AlGa4P4As [I-4m2] was studied in GFN1-xTB (tight binding), where its volume of the conventional unit cell (20 atoms) equals 449.9 Å³. PdPt2Au [Cmmm] was studied in r2SCAN meta-GGA, where its volume of the conventional unit cell equals 2010 Å³ and its number of atoms in the cell equals 128.